{"compound": "Sr3Co2O6", "space_group": "#5", "method": "r2SCAN+U", "E_above_hull [meV per atom]": 38, "D(EF) [per eV per atom]": 0.07, "band-structure Sommerfeld coefficient γ_band [mJ/(mol K²)]": 1.8, "density [g cm⁻³]": 5.38}
{"compound": "BaCuF6", "space_group": "R-3m", "method": "r2SCAN meta-GGA", "E_above_hull [meV per atom]": 37, "E_coh [eV/atom]": 3.83, "D(EF) [per eV per atom]": 0.36, "band-structure Sommerfeld coefficient γ_band [mJ/(mol K²)]": 6.80, "density [g cm⁻³]": 4.73}
{"compound": "La2Pt12Ga7", "space_group": "#174", "method": "r2SCAN meta-GGA", "E_above_hull [meV per atom]": 37, "E_coh [eV/atom]": 5.40, "D(EF) [per eV per atom]": 0.36, "band-structure Sommerfeld coefficient γ_band [mJ/(mol K²)]": 17.6, "density [g cm⁻³]": 14.4, "formation energy with SOC [eV/atom]": -0.799}
{"compound": "NiPd6Cu5", "space_group": "Cmmm", "method": "r2SCAN meta-GGA", "E_above_hull [meV per atom]": 5, "E_coh [eV/atom]": 4.16, "D(EF) [per eV per atom]": 0.33, "band-structure Sommerfeld coefficient γ_band [mJ/(mol K²)]": 9.5, "density [g cm⁻³]": 10.61}
{"compound": "Ta2Nb5V", "space_group": "#139", "method": "r2SCAN meta-GGA", "E_above_hull [meV per atom]": 49, "E_coh [eV/atom]": 6.57, "D(EF) [per eV per atom]": 1.26, "band-structure Sommerfeld coefficient γ_band [mJ/(mol K²)]": 23.68, "density [g cm⁻³]": 10.33, "formation energy with SOC [eV/atom]": 0.019}
{"compound": "Ti2MnSi2", "space_group": "#127", "method": "r2SCAN meta-GGA", "E_above_hull [meV per atom]": 27, "E_coh [eV/atom]": 5.08, "D(EF) [per eV per atom]": 0.49, "band-structure Sommerfeld coefficient γ_band [mJ/(mol K²)]": 5.75, "density [g cm⁻³]": 4.74}
{"compound": "La2Rh3Cu7", "space_group": "#10", "method": "r2SCAN meta-GGA", "E_above_hull [meV per atom]": 2, "E_coh [eV/atom]": 4.62, "D(EF) [per eV per atom]": 0.39, "band-structure Sommerfeld coefficient γ_band [mJ/(mol K²)]": 10.9, "density [g cm⁻³]": 9.01}
{"compound": "CrNi9Ga2", "space_group": "P4/mmm", "method": "r2SCAN meta-GGA", "E_above_hull [meV per atom]": 4, "E_coh [eV/atom]": 4.44, "D(EF) [per eV per atom]": 0.83, "band-structure Sommerfeld coefficient γ_band [mJ/(mol K²)]": 23.5, "density [g cm⁻³]": 9.07}
{"compound": "Ni2ZnGa", "space_group": "#225", "method": "r2SCAN meta-GGA", "E_above_hull [meV per atom]": 3, "E_coh [eV/atom]": 3.74, "D(EF) [per eV per atom]": 0.50, "band-structure Sommerfeld coefficient γ_band [mJ/(mol K²)]": 4.76, "density [g cm⁻³]": 8.94}
{"compound": "ZnTe5", "space_group": "#65", "method": "r2SCAN+rVV10", "E_above_hull [meV per atom]": 131, "E_coh [eV/atom]": 2.41, "D(EF) [per eV per atom]": 0.37, "band-structure Sommerfeld coefficient γ_band [mJ/(mol K²)]": 5.28, "density [g cm⁻³]": 6.54, "formation energy with SOC [eV/atom]": -0.045}
{"compound": "ThAu2In", "space_group": "Fm-3m", "method": "r2SCAN meta-GGA", "E_above_hull [meV per atom]": 0.0, "E_coh [eV/atom]": 4.49, "D(EF) [per eV per atom]": 0.48, "band-structure Sommerfeld coefficient γ_band [mJ/(mol K²)]": 4.48, "density [g cm⁻³]": 13.49, "formation energy with SOC [eV/atom]": -0.708}
{"compound": "LaNi4Cu8", "space_group": "#139", "method": "r2SCAN meta-GGA", "E_above_hull [meV per atom]": 40, "E_coh [eV/atom]": 4.20, "D(EF) [per eV per atom]": 0.50, "band-structure Sommerfeld coefficient γ_band [mJ/(mol K²)]": 15.2, "density [g cm⁻³]": 8.76}
{"compound": "Sr2AlSi2", "space_group": "#12", "method": "r2SCAN meta-GGA", "E_above_hull [meV per atom]": 75, "E_coh [eV/atom]": 3.73, "D(EF) [per eV per atom]": 0.39, "band-structure Sommerfeld coefficient γ_band [mJ/(mol K²)]": 4.60, "density [g cm⁻³]": 3.27}
{"compound": "Ti4NbZn", "space_group": "#12", "method": "r2SCAN meta-GGA", "E_above_hull [meV per atom]": 46, "E_coh [eV/atom]": 4.48, "D(EF) [per eV per atom]": 0.96, "band-structure Sommerfeld coefficient γ_band [mJ/(mol K²)]": 13.62, "density [g cm⁻³]": 5.82}
{"compound": "MgAg3Au", "space_group": "Cmcm", "method": "r2SCAN meta-GGA", "E_above_hull [meV per atom]": 32, "E_coh [eV/atom]": 2.96, "D(EF) [per eV per atom]": 0.26, "band-structure Sommerfeld coefficient γ_band [mJ/(mol K²)]": 3.00, "density [g cm⁻³]": 10.45, "formation energy with SOC [eV/atom]": -0.214}
{"compound": "Hf4PtGa3", "space_group": "#25", "method": "r2SCAN meta-GGA", "E_above_hull [meV per atom]": 45, "E_coh [eV/atom]": 5.67, "D(EF) [per eV per atom]": 0.50, "band-structure Sommerfeld coefficient γ_band [mJ/(mol K²)]": 9.44, "density [g cm⁻³]": 12.43, "formation energy with SOC [eV/atom]": -0.717}
{"compound": "Mg2ZnInGa", "space_group": "#11", "method": "r2SCAN meta-GGA", "E_above_hull [meV per atom]": 65, "E_coh [eV/atom]": 2.12, "D(EF) [per eV per atom]": 0.31, "band-structure Sommerfeld coefficient γ_band [mJ/(mol K²)]": 3.65, "density [g cm⁻³]": 4.82}
{"compound": "HfRuSi2", "space_group": "#71", "method": "r2SCAN meta-GGA", "E_above_hull [meV per atom]": 31, "E_coh [eV/atom]": 6.28, "D(EF) [per eV per atom]": 0.32, "band-structure Sommerfeld coefficient γ_band [mJ/(mol K²)]": 3.00, "density [g cm⁻³]": 9.27, "formation energy with SOC [eV/atom]": -0.777}
{"compound": "Na2TlSbSe4", "space_group": "#119", "method": "r2SCAN+rVV10", "E_above_hull [meV per atom]": 43, "E_coh [eV/atom]": 2.95, "D(EF) [per eV per atom]": 0.20, "band-structure Sommerfeld coefficient γ_band [mJ/(mol K²)]": 3.84, "density [g cm⁻³]": 5.83, "formation energy with SOC [eV/atom]": -0.666}
{"compound": "Ca3MgNi8", "space_group": "#160", "method": "r2SCAN meta-GGA", "E_above_hull [meV per atom]": 4, "E_coh [eV/atom]": 3.89, "D(EF) [per eV per atom]": 0.74, "band-structure Sommerfeld coefficient γ_band [mJ/(mol K²)]": 21.0, "density [g cm⁻³]": 5.87}
{"compound": "HfZr2Pd", "space_group": "P4/mmm", "method": "r2SCAN meta-GGA", "E_above_hull [meV per atom]": 33, "E_coh [eV/atom]": 5.81, "D(EF) [per eV per atom]": 0.84, "band-structure Sommerfeld coefficient γ_band [mJ/(mol K²)]": 7.96, "density [g cm⁻³]": 9.49, "formation energy with SOC [eV/atom]": -0.352}
{"compound": "Ru2CrGa", "space_group": "#123", "method": "r2SCAN meta-GGA", "E_above_hull [meV per atom]": 16, "E_coh [eV/atom]": 4.92, "D(EF) [per eV per atom]": 0.44, "band-structure Sommerfeld coefficient γ_band [mJ/(mol K²)]": 4.16, "density [g cm⁻³]": 10.16}
{"compound": "Li2CdSb", "space_group": "#225", "method": "r2SCAN meta-GGA", "E_above_hull [meV per atom]": 112, "E_coh [eV/atom]": 2.13, "D(EF) [per eV per atom]": 0.24, "band-structure Sommerfeld coefficient γ_band [mJ/(mol K²)]": 2.20, "density [g cm⁻³]": 5.32, "formation energy with SOC [eV/atom]": -0.440}
{"compound": "Sr4Ru6O18F", "space_group": "#197", "method": "r2SCAN meta-GGA", "E_above_hull [meV per atom]": 4, "E_coh [eV/atom]": 5.21, "D(EF) [per eV per atom]": 0.26, "band-structure Sommerfeld coefficient γ_band [mJ/(mol K²)]": 18.0, "density [g cm⁻³]": 5.53}
{"compound": "Zn2Ga3Al", "space_group": "#65", "method": "r2SCAN meta-GGA", "E_above_hull [meV per atom]": 142, "E_coh [eV/atom]": 2.37, "D(EF) [per eV per atom]": 0.39, "band-structure Sommerfeld coefficient γ_band [mJ/(mol K²)]": 5.46, "density [g cm⁻³]": 6.01}
{"compound": "Mg2Au3Bi", "space_group": "#123", "method": "r2SCAN meta-GGA", "E_above_hull [meV per atom]": 81, "E_coh [eV/atom]": 3.03, "D(EF) [per eV per atom]": 0.35, "band-structure Sommerfeld coefficient γ_band [mJ/(mol K²)]": 4.92, "density [g cm⁻³]": 11.89, "formation energy with SOC [eV/atom]": -0.343}
{"compound": "Sr3PtAl3Ge2", "space_group": "P-62m", "method": "r2SCAN meta-GGA", "E_above_hull [meV per atom]": 119, "E_coh [eV/atom]": 3.95, "D(EF) [per eV per atom]": 0.38, "band-structure Sommerfeld coefficient γ_band [mJ/(mol K²)]": 8.01, "density [g cm⁻³]": 5.52, "formation energy with SOC [eV/atom]": -0.653}
{"compound": "Zr3Ru4In", "space_group": "#166", "method": "r2SCAN meta-GGA", "E_above_hull [meV per atom]": 0.0, "E_coh [eV/atom]": 6.21, "D(EF) [per eV per atom]": 0.45, "band-structure Sommerfeld coefficient γ_band [mJ/(mol K²)]": 8.48, "density [g cm⁻³]": 9.68}
{"compound": "TbCuGe", "space_group": "#186", "method": "r2SCAN meta-GGA", "E_above_hull [meV per atom]": 0.0, "D(EF) [per eV per atom]": 0.22, "band-structure Sommerfeld coefficient γ_band [mJ/(mol K²)]": 1.53, "density [g cm⁻³]": 8.56}
{"compound": "Rh2MoIn", "space_group": "P4/mmm", "method": "r2SCAN meta-GGA", "E_above_hull [meV per atom]": 57, "E_coh [eV/atom]": 5.02, "D(EF) [per eV per atom]": 0.52, "band-structure Sommerfeld coefficient γ_band [mJ/(mol K²)]": 4.88, "density [g cm⁻³]": 11.18}
{"compound": "Sr2RuN2", "space_group": "#12", "method": "r2SCAN meta-GGA", "E_above_hull [meV per atom]": 77, "E_coh [eV/atom]": 4.49, "D(EF) [per eV per atom]": 0.16, "band-structure Sommerfeld coefficient γ_band [mJ/(mol K²)]": 1.85, "density [g cm⁻³]": 5.46}
{"compound": "Hf2Cr2C3", "space_group": "C2/m", "method": "r2SCAN meta-GGA", "E_above_hull [meV per atom]": 56, "E_coh [eV/atom]": 6.64, "D(EF) [per eV per atom]": 0.35, "band-structure Sommerfeld coefficient γ_band [mJ/(mol K²)]": 5.81, "density [g cm⁻³]": 10, "formation energy with SOC [eV/atom]": -0.566}